compound; symmetry; system; theory; result
CaZn₂F₆; C2/m, #12; p-type transport; r2SCAN with spin–orbit coupling; "highest power factor over relaxation time (300 K) 18 ×10¹⁰ W/(m K² s); highest power factor over relaxation time (600 K) 29 ×10¹⁰ W/(m K² s); highest power factor over relaxation time (900 K) 33 ×10¹⁰ W/(m K² s)"
Ag(111)/TaNi₂(110) interface; -; -; r2SCAN+rVV10; "work of separation 2.88 J/m²; shortest distance across 2.56 Å; contact potential -0.455 eV"